tetragonal S [I4mm, tetragonal]
functional: rev-vdW-DF2
unit cell volume (16 atoms): 504.8 Å³
volume per atom: 31.55 Å³